DFT results

Au8Ca (space group I4/mmm, #139) | DFT (r2SCAN) | reflectance (450 nm) 44 % | reflectance (550 nm) 69 % | reflectance (633 nm) 77 % | reflectance (650 nm) 77 %
Pd5Pt6Zn (space group Immm, #71) | DFT (r2SCAN) | reflectance (450 nm) 67 % | reflectance (550 nm) 72 % | reflectance (633 nm) 75 % | reflectance (650 nm) 76 %
AgRh4Sn3Sr2 (space group P-4m2, #115) | DFT (r2SCAN) | reflectance (450 nm) 50 % | reflectance (550 nm) 53 % | reflectance (633 nm) 54 % | reflectance (650 nm) 55 %
Sr3Zn2In9 (space group Immm) | DFT (r2SCAN) | reflectance (450 nm) 68 % | reflectance (550 nm) 65 % | reflectance (633 nm) 65 % | reflectance (650 nm) 65 %
Ca2La2Pd3 (space group R-3m) | DFT (r2SCAN) | reflectance (450 nm) 42 % | reflectance (550 nm) 50 % | reflectance (633 nm) 55 % | reflectance (650 nm) 56 %
LaP2Ti (space group R-3m, #166) | DFT (r2SCAN) | reflectance (450 nm) 44 % | reflectance (550 nm) 42 % | reflectance (633 nm) 41 % | reflectance (650 nm) 41 %
ZnAu2GeTe4 (space group I-42m) | r2SCAN+rVV10 | reflectance (450 nm) 39 % | reflectance (550 nm) 36 % | reflectance (633 nm) 31 % | reflectance (650 nm) 30 %
La2Cu2Si3 (space group Cmcm) | DFT (r2SCAN) | reflectance (450 nm) 50 % | reflectance (550 nm) 52 % | reflectance (633 nm) 52 % | reflectance (650 nm) 52 %
Ca3ZnSc3S8 (space group R-3m) | DFT (r2SCAN) | reflectance (450 nm) 22 % | reflectance (550 nm) 18 % | reflectance (633 nm) 16 % | reflectance (650 nm) 15 %
Mg3NbPt12 (space group P4/mmm) | DFT (r2SCAN) | reflectance (450 nm) 62 % | reflectance (550 nm) 65 % | reflectance (633 nm) 66 % | reflectance (650 nm) 67 %
CuPt-ordered AsIn2Sb | r2SCAN+rVV10 | reflectance (450 nm) 38 % | reflectance (550 nm) 39 % | reflectance (633 nm) 42 % | reflectance (650 nm) 43 %
FeNi2Pt (space group I-4m2, #119) | DFT (r2SCAN) | reflectance (450 nm) 66 % | reflectance (550 nm) 66 % | reflectance (633 nm) 66 % | reflectance (650 nm) 64 %
TaNb3Ga2B2 (space group P3m1) | DFT (r2SCAN) | reflectance (450 nm) 48 % | reflectance (550 nm) 45 % | reflectance (633 nm) 47 % | reflectance (650 nm) 48 %
CaMg2Ni2 (space group I4/mmm, #139) | DFT (r2SCAN) | reflectance (450 nm) 65 % | reflectance (550 nm) 63 % | reflectance (633 nm) 64 % | reflectance (650 nm) 64 %
Al3Zn5 (space group Cmmm, #65) | DFT (r2SCAN) | reflectance (450 nm) 84 % | reflectance (550 nm) 73 % | reflectance (633 nm) 78 % | reflectance (650 nm) 82 %
Ge4Pt3RuY2 (space group P-4m2, #115) | DFT (r2SCAN) | reflectance (450 nm) 43 % | reflectance (550 nm) 51 % | reflectance (633 nm) 57 % | reflectance (650 nm) 58 %